Simulation summary

crystal; symmetry; system; theory; remark; result
Mg4B6O13; I-43m; -; r²SCAN; -; "largest electro-optic tensor element rij 0.43 pm/V; largest product of the cubed refractive index and the Pockels coefficient 1.93 pm/V; max. EO figure of merit n³r/εr (εr parallel to the field) 0.29 pm/V; refractive index 1.648"
C12H6Br2Cu2FeN8; C2/c; (001) surface, ending in H over H; r2SCAN+rVV10; -; surface energy γ 0.2 J/m^2
RhBiSe; P213; Sb substituting for Se (Sb_Se), in the growth regime where the defect forms most readily; r2SCAN with HSE06 band edges; -; formation energy for EF in the middle of the band gap 0.74 eV
Ba2VO9P2; C2/c; (20-1) facet, top layer half a layer of Ba2O2, then OP, 2 O, VO, 2 O, OP, Ba2O2 and OP; r2SCAN+U; -; site-projected magnetic moment of the outermost V atoms 0.69 μ_B
B1 magnesium monoxide; -; interstitial Fe atom (Fe_i); DD-RSH-CAM; further charges may be stable; "charge-state transition level (+3/+2) referenced to the VBM 2.61 eV; charge-state transition level (+3/+2) under the CBM 5.96 eV; charge-state transition level (+2/+1) referenced to the VBM 5.64 eV; charge-state transition level (+2/+1) under the CBM 2.93 eV"
moganite (silicon(IV) oxide); -; C substituting for O (C_O), 8f (0.21, 0.43, 0.69), growth conditions giving the lowest defect formation energy; r2SCAN with HSE06 band edges; further charges may be stable; E_form at the VBM (q = -2) 14.33 eV
LaKTe2; R-3m; Zr substituting for La (Zr_La), in the growth regime where the defect forms most readily; r2SCAN+rVV10 with HSE06 band edges; further charges may be stable; "E_form at the VBM (q = +1) -1.12 eV; E_form at the VBM (q = 0) 0.41 eV; E_form at the VBM (q = -1) 2.69 eV"
TaHf3N; Pm-3m; -; SevenNet-0 (machine-learned potential); -; "vL (polycrystal) 3.999 km s⁻¹; polycrystalline shear wave velocity 1.893 km s⁻¹; Debye temperature (elastic) 240.8 K"
In3Sc2YS6; C2/m; -; r²SCAN; -; volume 24 Å³/atom
GaAgSeTe; I212121; -; r²SCAN; -; "ρ 5.765 g/cm^3; mean nearest-neighbor separation 2.550 Å; cell length a 6.095 Å; unit-cell parameter b 6.302 Å; unit-cell edge length c 11.52 Å; mean distance between the gallium site and the 4 closest atoms 2.532 Å"
Ga2CaSe2Te2; Cccm; (001) biaxial strain, ε = +1.2%; PET-OMAD-S (machine-learned potential); -; "energy relative to the unstrained structure 1.863 meV per atom; mean in-plane stress σ∥ (positive = tensile) 0.878 GPa"
MnCu5Ga2; P4/mmm; -; r²SCAN; -; "average partial charge on manganese by Bader partitioning 0.65 e; average partial charge on copper by Bader partitioning -0.18 e; average partial charge on gallium by Bader partitioning 0.12 e"
Ag2PuO4; P2/m; -; r²SCAN; -; formation energy from the elements -1.6 eV per atom
GaPt2BaGe; P4/nmm; -; r²SCAN; -; "Drude plasma energy ħΩ_p 4.30 eV; root mean square (RMS) electron velocity on the Fermi surface 4.91 ×10⁵ m/s; resistivity–mean free path product (ρλ) 13.6 ×10⁻¹⁶ Ω m²; min. plasma freq. 2.91 eV; largest principal plasma frequency 4.85 eV; ρ × λ (best axis) 10.7 ×10⁻¹⁶ Ω m²"
AlMg2SbN4; I-4; (001) facet; r²SCAN; may be polar; surface energy γ 2.1 J/m^2
InAl2As3; P3m1; -; r²SCAN; -; "cell length a 4.101 Å; unit-cell edge length c 20.29 Å"
HgSnS2; P3m1; -; HSE; doubtful: it relaxed to a cell whose proportions differ from the given one's by over 8%; computed energy band gap 0.5 eV
LaCo; R-3m; -; r2SCAN+rVV10; -; "d ln μ/d ln V of the magnetic moment μ 0.25; bulk modulus of elasticity 42.4 GPa"
Ni3Co4; Immm; (017) facet, top layer Ni3Co4, then Ni3Co4; r²SCAN; -; "site-projected magnetic moment of the outermost Co atoms 2.04 μ_B; site-projected magnetic moment of the outermost Ni atoms 0.81 μ_B"
GaMn2B6; R-3m; -; PBEsol+DMFT; -; "highest long-lived on-site d-electron moment in the paramagnetic (PM) phase 2.798 μ_B; largest instantaneous d-electron local moment 3.195 μ_B"
CdHgMg2Se4; I-42m; Hg-on-Cd antisite defect (Hg_Cd); DD-RSH-CAM; further charges may be stable; "charge-state transition level (+2/0) referenced to the VBM 0.37 eV; charge-state transition level (+2/0) under the CBM 2.21 eV"
WMoRh2; Pmm2; -; r²SCAN; -; "ρ 13.86 g/cm^3; mean nearest-neighbor separation 2.702 Å; cell length a 2.738 Å; unit-cell parameter b 4.415 Å; unit-cell edge length c 4.813 Å; mean distance between the rhodium site and the 11 closest atoms 2.738 Å"
InSiSe3; P-31m; -; r2SCAN+rVV10 shifted to the HSE06 gap; -; "RI (long-wavelength limit) 2.81; high-frequency dielectric constant 7.92; n(589 nm) 3.18; Δn (long-wavelength limit) 0.247; double refraction for 589 nm light 0.345; direct optical absorption onset E_onset at 1 μm⁻¹ 2.35 eV"
Al3CuIr2Sc3; P-62m; -; r²SCAN; -; "Al quadrupolar coupling magnitude 3.69 MHz; highest ν_NQR(Al) 1.10 MHz"
CoPa2SnO8; Cmmm; -; HSE; -; computed energy band gap 4.2 eV
C12H12CoN4O4; C2/c; -; r2SCAN+rVV10; elastically unstable; "elastic stiffness C11 31.4 GPa; elastic stiffness C12 12.8 GPa; elastic stiffness C13 11.9 GPa; elastic stiffness C22 23.3 GPa; elastic stiffness C23 13.6 GPa; elastic stiffness C33 18.9 GPa"
Sc2TeSe2; Immm; -; a calculation of effective masses (r2SCAN on HSE06+D3's structure, without spin-orbit coupling); -; "smallest principal value of the conduction-band effective mass tensor 0.41 m_0; electron effective mass in the heaviest direction 0.57 m_0; electron density-of-states effective mass 1.30 m_0; CB to CB+1 separation ΔE at the CBM k-point 0.46 eV; smallest splitting between the lowest and next conduction bands near the conduction band minimum 0.16 eV; energy of the lowest opposite-spin conduction state above the conduction band minimum 0.00 eV"
TiNb2Ge; Cmcm; -; BEEF-vdW; doubtful: it includes the strain energy of another functional's geometry; mixing enthalpy with respect to Cmcm Ti3Ge and Cmcm Nb3Ge 48.09 meV per atom
ZnSiAsP; Cc; holes; HSE06+SOC; -; "S (300 K, doping 1e+18 cm⁻³) 395 μV/K; S (300 K, doping 1e+19 cm⁻³) 220 μV/K; S (300 K, doping 1e+20 cm⁻³) 115 μV/K; S (300 K, doping 1e+21 cm⁻³) 50 μV/K"
Ba6Sn2NBr; P21/c; -; r²SCAN; -; magnetic moment per atom 0.0 μ_B/atom
Tl3AsSe3; R3m; -; Boltzmann equation in r2SCAN+rVV10; -; r2SCAN Boltzmann-equation mean phonon linewidth relative to frequency at room temperature 11.76 %
PtRhSr6; P-31c; -; r²SCAN; -; compression modulus 21 GPa